Crystal; Space group; Functional; Result
Mg2HgZn2Te5; I-4m2; r2SCAN0; theoretical VBM–CBM gap 2.81 eV
lanthanum diphosphide; Cc; r2SCAN shifted to the HSE06 gap; "nb(589 nm) 4.42; n(589 nm) at 29° from the a axis 4.49; 589 nm refractive index for polarization 16° off the c-axis 4.74"